ordered Hg0.2Zn0.8Se in I-4 / r²SCAN+rVV10 / net magnetization: 0.00 Bohr magnetons per atom
CrNi14Si in Pmmm / DFT (r2SCAN) (remark: the magnetic order is undecided) / net magnetization: 0.71 Bohr magnetons per atom
AlSiTi in Cmcm / DFT (r2SCAN) / net magnetization: 0.00 Bohr magnetons per atom
Fe2CoAl in P4mm / DFT (r2SCAN) / net magnetization: 0.00 Bohr magnetons per atom
Ge2La2Zn in C2/m / DFT (r2SCAN) / net magnetization: 0.10 Bohr magnetons per atom
AgGdSSe2Sr in Cmcm / r²SCAN+rVV10 / net magnetization: 0.00 Bohr magnetons per atom
CuGd2Ni2 in Immm / DFT (r2SCAN) / net magnetization: 2.97 Bohr magnetons per atom
GaIr2Mn4Os in I4/mmm / DFT (r2SCAN) / net magnetization: 0.00 Bohr magnetons per atom
C12H9EuN2O8 in Cc / r²SCAN+rVV10 / net magnetization: 0.19 Bohr magnetons per atom
Ga2Ni9Te in P4/mmm / DFT (r2SCAN) / net magnetization: 0.16 Bohr magnetons per atom
Ba3SrTa2O9 in P63/m / hybrid DFT (HSE06) / net magnetization: 0.00 Bohr magnetons per atom
MnPt in Pmma / DFT (r2SCAN) (remark: not the ground state; doubtful) / net magnetization: 2.29 Bohr magnetons per atom
chalcopyrite silver aluminium telluride / HSE06+D3 / net magnetization: 0.00 Bohr magnetons per atom
Fe2Al3Si in Fd-3m / DFT (r2SCAN) / net magnetization: 0.00 Bohr magnetons per atom
Cd2NTi4 in Fd-3m / DFT (r2SCAN) / net magnetization: 0.00 Bohr magnetons per atom
BeO4Rh2 in Pnma / hybrid DFT (HSE06) / net magnetization: 0.00 Bohr magnetons per atom